Computed values

Crystal & Space group & Theory & Remark & Result \\
\hline
Fe1 Nb1 Te4 & Pm, No. 6 & rev-vdW-DF2 & - & volume of the conventional unit cell 293.8 Å³; number of formula units Z 2 \\
MgAu2O4 & I41/a & MACE-MPA-0 (machine-learned potential) & - & volume of the conventional unit cell (Z = 4) 349.0 Å³ \\
La2 Mn2 O7 & Cmc2$_{1}$, No. 36 & r²SCAN & - & volume of the conventional unit cell (Z = 4) 520.1 Å³ \\
Pb5 S1 Te4 & R$\bar{3}$m, No. 166 & PBEsol & - & volume of the conventional unit cell (hexagonal axes) 951.3 Å³; number of formula units Z 3 \\
LuAgO2 & P63/mmc & r²SCAN & - & volume of the conventional unit cell (Z = 2) 124.8 Å³; volume per atom 15.60 Å³ \\
Fe1 La2 Ni1 O6 & R$\bar{3}$, No. 148 & r²SCAN & doubtful: the run may have ended in a false, metastable or unconverged electronic or spin state & volume of the conventional unit cell (hexagonal axes, Z = 3) 342.5 Å³ \\
Hg2 Mn1 N4 P1 & Fmm2, No. 42 & HSE06 & - & volume of the conventional unit cell 409.0 Å³; number of formula units Z 4; volume per atom 12.78 Å³ \\
Ag1 Au2 Cu2 Sn1 & P$\bar{4}$m2, No. 115 & PBEsol & - & volume of the conventional unit cell 111.7 Å³; number of formula units Z 1 \\